At the r2SCAN+rVV10 level, PaGeSe3 [Pmc2_1, No. 26] shows a hole density of states mass of 2.1 m_e, an effective density of valence states at 300 K of 7.6e+19 per cm³ and a distance to the next valence band of its spin of 0.00 eV.